{"formula": "CdSiP₂ chalcopyrite", "xc": "AMSET without the carriers' screening of phonons (r2SCAN's bands fitted to HSE06's, with spin-orbit coupling)", "share of polar phonons in the pure crystal's scattering of holes at 600 K [%]": 93, "ratio of the best axis's peak power factor with holes at 600 K by AMSET to the worst axis's at that doping": 1.2, "peak power factor with holes at 600 K by AMSET along the best axis [μW/(cm K²)]": 36.2, "conductivity with 10¹⁹ holes per cm³ at 600 K by AMSET [S/cm]": 49, "mobility with 10¹⁹ holes per cm³ at 600 K by AMSET [cm²/(V s)]": 31}